Formula & Space group & Functional & Result \\
\hline
Ca3BiTe & Cmce & r²SCAN+rVV10 & rms displacement along one axis at 0 K (Ca) 0.056 Å; rms displacement along one axis at 0 K (Bi) 0.037 Å; rms displacement along one axis at 0 K (Te) 0.041 Å \\
Sc3Te2S2 & C2/m & r²SCAN & rms displacement along one axis at 0 K (Sc) 0.049 Å; rms displacement along one axis at 0 K (Te) 0.038 Å; rms displacement along one axis at 0 K (S) 0.050 Å \\
MgZrPd2Bi2 & I-42d & r²SCAN & rms displacement along one axis at 0 K (Mg) 0.063 Å; rms displacement along one axis at 0 K (Zr) 0.037 Å; rms displacement along one axis at 0 K (Pd) 0.038 Å; rms displacement along one axis at 0 K (Bi) 0.032 Å \\
Dy3TaO7 & C2221 & r²SCAN & rms displacement along one axis at 0 K (Dy) 0.031 Å; rms displacement along one axis at 0 K (Ta) 0.027 Å; rms displacement along one axis at 0 K (O) 0.057 Å \\